DFT results

Task: estimate the r2SCAN+rVV10 result for C<sub>8</sub>H<sub>24</sub>O<sub>4</sub>P<sub>2</sub>S in P4<sub>2</sub>/nmc.
Answer: ΔE<sub>hull</sub> 119 meV per atom, cohesive energy per atom 3.98 eV/atom and mass density 1.45 g/cm3

Q: What does r2SCAN+rVV10 shifted to the HSE06 gap give for AlAs<sub>3</sub>In<sub>2</sub> in I-4m2?
A: The calculated onset–gap separation (E<sub>onset</sub> − E<sub>gap</sub>) is 0.09 eV, the E<sub>onset</sub> (direct absorption, α = 10/μm) is 2.49 eV, the direct optical absorption coefficient α at λ = 589 nm is 5.7 per μm and the maximum theoretical PV efficiency for a 0.5-micrometer-thick absorber (direct absorption only) is 29.8 %.

Q: What does r2SCAN+rVV10 shifted to the HSE06 gap give for CsI<sub>3</sub>Na<sub>2</sub> in Immm?
A: The n (E ∥ a, λ = 589 nm) is 1.80, the refractive index n along [010] at λ = 589 nm is 1.81 and the refractive index for 589 nm light polarised parallel to the c-axis is 1.81.

Task: estimate the r2SCAN+U result for GdMnO3 in Pnma.
Answer: magnetic Curie temperature 141 K, mean-field ordering temperature 212 K, Curie–Weiss θ 1.8 K, magnon band width 58 meV, magnon stiffness 94 meV Å² and exchange stiffness constant A<sub>ex</sub> 1.9 pJ/m
Experiment gives it a Curie-Weiss temperature of -34.4 K (orthorhombic perovskite, polycrystal, Curie-Weiss fit of susceptibility).